{"compound": "MgNiO2", "space_group": "P4/mmm", "system": "temperature: 300", "method": "r²SCAN+U", "remark": "without scattering by spins", "maximum directional κ_L at room temperature from the r2SCAN+U phonon Boltzmann transport equation [W/mK]": 46.89, "κ_l,avg (300 K, isotopically pure, BTE, r²SCAN+U) [W/mK]": 48.21, "BTE-calculated LTC along the a axis at room temperature using r2SCAN+U [W/mK]": 46.89, "b-axis κ_L at room temperature from the phonon BTE with r2SCAN+U [W/mK]": 46.89, "κ_ph ∥ c (300 K, BTE, r2SCAN with Hubbard U) [W/mK]": 42.98}
{"compound": "Y4Ni3HfO14", "space_group": "#166", "system": "temperature: 300", "method": "r²SCAN+U", "maximum directional κ_L at room temperature from the r2SCAN+U phonon Boltzmann transport equation [W/mK]": 4.35, "κ_l,avg (300 K, isotopically pure, BTE, r²SCAN+U) [W/mK]": 4.27, "four-phonon scattering fraction for heat-carrying modes at room temperature from the Boltzmann transport equation with r2SCAN+U [%]": 24.5, "phonon mean free path at 50% cumulative lattice thermal conductivity at room temperature (BTE, r2SCAN+U) [nm]": 41.9, "BTE-calculated LTC along the a axis at room temperature using r2SCAN+U [W/mK]": 4.35, "b-axis κ_L at room temperature from the phonon BTE with r2SCAN+U [W/mK]": 4.35}